Simulation summary

* NaCd4BiAs4 in P2/m: r²SCAN+rVV10 bulk modulus 52 GPa
* AuSbS₂ in P2₁/c, monoclinic: r²SCAN shear modulus 10 GPa, Young's modulus 26 GPa